Calculated properties

According to DFT-r2SCAN, SbB3O6 (C2) has a vibrational entropy S_vib at T = 100 K of 36 J/(mol K), a vibrational entropy S_vib at T = 200 K of 90 J/(mol K), a vibrational entropy S_vib at T = 298 K of 138 J/(mol K), a vibrational entropy S_vib at T = 600 K of 258 J/(mol K) and a vibrational entropy S_vib at T = 1000 K of 369 J/(mol K).